First-principles data

C₁₀H₂Br₂O₂S₂ [C2/c] by HSE06+D3 -> cell volume (Z = 8) 2241 Å³, volume per atom 15.56 Å³
AlTiSc₂ [Fm3̄m] by r2SCAN (remark: doubtful) -> volume of the conventional unit cell 328.7 Å³, number of formula units Z 4, volume per atom 20.54 Å³
V8Cr [I4/mmm] by r2SCAN -> unit-cell volume 236.7 Å³, number of formula units Z 2, volume per atom 13.15 Å³
Hf2CSn MAX phase [P63/mmc] by PBEsol -> cell volume (Z = 2) 135.6 Å³
β-protactinium trihydride by r2SCAN -> cell volume (Z = 8) 302.4 Å³
W₂Ti₃ [R3̄m] by SOGGA11 -> cell volume V (hexagonal axes) 255.4 Å³, number of atoms in the cell 15, volume per atom 17.02 Å³
BiIrCa₂O₆ [R3̄] by MACE-MPA-0 (machine-learned potential) -> unit cell volume (hexagonal axes, Z = 3) 416.6 Å³, volume per atom 13.89 Å³
Sr2ZnSnSe5 [Cmc21] by r2SCAN+rVV10 -> conventional cell volume (36 atoms) 936.7 Å³
Zn₂SnMg₂O₅ [R3m] by BEEF-vdW -> unit cell volume (hexagonal axes) 409.8 Å³, number of formula units Z 3
Zn₄Sb₂S [P4/mmm] by SevenNet-0 (machine-learned potential) -> unit cell volume 163.2 Å³, number of formula units Z 1
C₁₄H₁₄F₆N₂O₆S₂ [P1̄] by r2SCAN+rVV10 -> cell volume (Z = 1) 444.4 Å³, volume per atom 10.10 Å³
Ni₂PdB [Cmcm] by MACE-MPA-0 (machine-learned potential) -> unit-cell volume (16 atoms) 169.6 Å³